{"formula": "monoclinic BiBr (bismuth(I) bromide)", "sg": "C2/m", "xc": "r2SCAN+rVV10", "hole mass in the heaviest direction [mₑ]": 1.00, "holes' distance to the next band at their edge [eV]": 0.26, "electrons' least distance to the next band, among the states near their edge [eV]": 0.24, "holes' least distance to the next band, among the states near their edge [eV]": 0.16}
{"formula": "BaYCuTe3", "sg": "Cmcm", "xc": "r2SCAN+rVV10", "hole mass in the heaviest direction [mₑ]": 0.84, "holes' distance to the next band at their edge [eV]": 0.07, "electrons' least distance to the next band, among the states near their edge [eV]": 0.39, "holes' least distance to the next band, among the states near their edge [eV]": 0.01, "limited density-of-states mass of the electrons [mₑ]": 0.58}
{"formula": "NiAs-type BaO", "sg": "P63/mmc", "xc": "r²SCAN", "hole mass in the heaviest direction [mₑ]": 1.80, "holes' distance to the next band at their edge [eV]": 0.92, "electrons' least distance to the next band, among the states near their edge [eV]": 2.28, "holes' least distance to the next band, among the states near their edge [eV]": 0.00, "distance from the electrons' edge to the other spin's [eV]": 0.00, "distance from the holes' edge to the other spin's [eV]": 0.00}
{"formula": "triclinic BeCN2", "sg": "P1", "xc": "r2SCAN+rVV10", "hole mass in the heaviest direction [mₑ]": 8.87, "holes' distance to the next band at their edge [eV]": 1.04, "electrons' least distance to the next band, among the states near their edge [eV]": 4.29, "least vertical distance from the holes' band to the next, near its edge [eV]": 0.86}
{"formula": "trigonal Tl2SeO3 (thallous selenite)", "sg": "P-3", "xc": "r2SCAN+rVV10", "hole mass in the heaviest direction [mₑ]": 1.67, "holes' distance to the next band at their edge [eV]": 0.62, "electrons' least distance to the next band, among the states near their edge [eV]": 0.37, "holes' least distance to the next band, among the states near their edge [eV]": 0.52, "mean mass of the heavier carrier [mₑ]": 0.79, "ratio of the heavier carrier's mean mass to the lighter one's": 1.10}
{"formula": "rhombohedral BaMg4SiSb2", "sg": "R-3m", "xc": "r²SCAN", "hole mass in the heaviest direction [mₑ]": 0.81, "density-of-states mass of the holes [mₑ]": 1.04, "holes' distance to the next band at their edge [eV]": 0.00, "holes' least distance to the next band, among the states near their edge [eV]": 0.00, "complexity factor of the electrons": 4.8}
{"formula": "orthorhombic Ga2AsSeBr", "sg": "Cmc2_1", "xc": "r²SCAN", "hole mass in the heaviest direction [mₑ]": 19.34, "holes' distance to the next band at their edge [eV]": 0.28, "electrons' least distance to the next band, among the states near their edge [eV]": 0.17, "holes' least distance to the next band, among the states near their edge [eV]": 0.11, "mean electron mass within the layers in r2SCAN [mₑ]": 0.21}
{"formula": "monoclinic ordered Ga0.6Al0.4Sb0.2As0.8", "sg": "Cm", "xc": "r2SCAN+rVV10", "hole mass in the heaviest direction [mₑ]": 8.12, "holes' distance to the next band at their edge [eV]": 0.22, "electrons' least distance to the next band, among the states near their edge [eV]": 0.17, "holes' least distance to the next band, among the states near their edge [eV]": 0.13, "distance from the electrons' edge to the other spin's [eV]": 0.00, "distance from the holes' edge to the other spin's [eV]": 0.00}